Computed values

When Ir4La4NiPd in C2/m is calculated with SevenNet-0 (machine-learned potential), the unit cell volume (20 atoms) is 442.3 Å³.

When Al2GaTa in I4/mmm is calculated with optB88-vdW, the unit cell volume (Z = 2) is 128.5 Å³.